Simulation summary

Calculations on a (311)-oriented α-lithia surface (12.6 Å film) with HSE06@PBE yield a calculated minimum direct energy gap of 4.274 eV.
With PBEsol, we obtain for cubic Sr₂AgCd (No. 225) a logarithmic average phonon frequency ω_log of 7.1 meV, an intrinsic London penetration depth of 47 nm, an intrinsic coherence length ξ_0 of 2959 nm and a product λ⟨ω²⟩ of EPC constant and mean square phonon frequency of 33 meV².